DFT results

| compound | space group | method | average of the 4 shortest interatomic distances from the Na site [angstrom] |
|---|---|---|---|
| monoclinic ordered NaInS1.5Se0.5 | C2 | HSE | 2.807 |